Simulation summary

PdTe2 (space group P-3m1) / WC / volume of the conventional unit cell (Z = 1): 73.55 Å³
triclinic Li4Tl2BeCl12 (space group P1, #1) / r2SCAN+rVV10 / conventional cell volume (19 atoms): 411.9 Å³
cubic Au3TaTe4 (space group P-43m, #215) / SCAN / cell volume V: 235.7 Å³ / number of atoms in the cell: 8
tetragonal Li2BaGa2O2N2 (space group P4_2/m, #84) / DFT (LDA) / cell volume V (18 atoms): 212.2 Å³
rhombohedral MnFe (space group R-3m, #166) / DFT (PBEsol) / volume of the conventional unit cell (hexagonal axes, Z = 3): 63.90 Å³
tetragonal ZrTiPt2Si2 (space group P-4m2, #115) / DFT (PBEsol) / cell volume: 105.8 Å³ / number of formula units Z: 1 / volume per atom: 17.64 Å³
KRhSSe (space group R3m) / DFT (PBEsol) / volume of the unit cell (hexagonal axes): 252.4 Å³ / number of formula units Z: 3
tetragonal HgZnO2 (space group I-42d, #122) / DFT (PBEsol) / conventional cell volume (16 atoms): 230.2 Å³ / volume per atom: 14.39 Å³
CaCO (space group I4mm) / MACE-MPA-0 (machine-learned potential) / volume of the unit cell (6 atoms): 87.10 Å³
Ca2Pd2Al (space group C2/c) / DFT (r2SCAN) / conventional cell volume (20 atoms): 432.4 Å³
Ga4SeS3 (space group Cm) / SCAN+rVV10 / cell volume: 357.2 Å³ / number of atoms in the cell: 16
rhombohedral LuAuSe2 (space group R-3m, #166) / r2SCAN+rVV10 / conventional cell volume (hexagonal axes, Z = 3): 338.8 Å³
tetragonal Pb3AsClBr2 (space group P4/mmm, #123) / DFT (r2SCAN) / unit cell volume (Z = 1): 229.1 Å³ / volume per atom: 32.73 Å³
Ru2Ir3Co2 (space group C2/m) / r2SCAN+rVV10 / unit-cell volume: 183.2 Å³ / number of atoms in the cell: 14
rhombohedral Cd2Ge2N3Br3 (space group R3, #146) / DFT (PBEsol) / volume of the unit cell (hexagonal axes): 539.8 Å³ / number of formula units Z: 3 / volume per atom: 17.99 Å³
orthorhombic Ca2Bi2O7 (space group Imma, #74) / DFT (r2SCAN) / cell volume V: 621.7 Å³ / number of atoms in the cell: 44 / volume per atom: 14.13 Å³